DFT results

Ba3SrAg4 (space group Pm) | r2SCAN | principal EFG component V$_{zz}$ at the Sr site: 3.30 ×10²¹ V/m² | electric field gradient asymmetry η at the strontium nucleus: 0.73 | magnitude of the Sr quadrupole coupling constant: 24.4 MHz | frequency of the uppermost Sr NQR line: 3.88 MHz
Ni$_{15}$Zn$_4$Sn (space group P4/mmm, no. 123) | r2SCAN | principal EFG component V$_{zz}$ at the Sn site: 1.17 ×10²¹ V/m² | electric field gradient asymmetry η at the tin nucleus: 0.00
CsEuBrCl$_2$ (space group P4/mbm, no. 127) | r²SCAN+rVV10 | principal EFG component V$_{zz}$ at the Cl site: 2.30 ×10²¹ V/m² | electric field gradient asymmetry η at the chlorine nucleus: 0.70 | magnitude of the Cl quadrupole coupling constant: 4.55 MHz | frequency of the uppermost Cl NQR line: 2.45 MHz
La$_5$ZnSi$_3$ (space group P-62m, no. 189) | r2SCAN | principal EFG component V$_{zz}$ at the Zn site: -6.45 ×10²¹ V/m² | electric field gradient asymmetry η at the zinc nucleus: 0.00 | magnitude of the Zn quadrupole coupling constant: 19.0 MHz | frequency of the uppermost Zn NQR line: 5.71 MHz